## Cr3Rh2Sn2 in P6_3/mmc
PBE results
magnetic moment: 0.15 μB per formula unit

## Ca4IrO6 in R-3c
r²SCAN results
remark: the magnetic order is undecided
total magnetic moment per formula unit: 1.00 μB

## La2ScAlO6 in I4/m
PBE results
net magnetic moment: 0.00 μB per formula unit

## ZrVRu2 in Fm-3m
r²SCAN results
total magnetic moment: 0.00 μB/formula unit

## Pd2AgHg in Pmmm
r²SCAN results
net magnetic moment: 0.00 μB/formula unit

## SrMgF4 in Cmc2_1
r²SCAN results
magnetic moment: 0.00 μB/formula unit

## HfTe in P-6m2
r²SCAN results
magnetic moment: 0.00 μB/formula unit

## CsBaFeO3 in Cmce
r²SCAN results
total magnetic moment: 0.00 μB per formula unit

## Y2Mn2C3 in C2/m
r²SCAN results
total magnetic moment: 0.00 μB per formula unit

## NbV3Cr2Co2 in I4mm
LDA results
total magnetic moment: 0.00 μB/formula unit

## Pb3Ti2O7 in I4/mmm
r²SCAN results
magnetic moment: 0.00 μB per formula unit

## GdFe2Si2 in I4/mmm
PBEsol+SOC results
magnetic moment: 6.94 μB per formula unit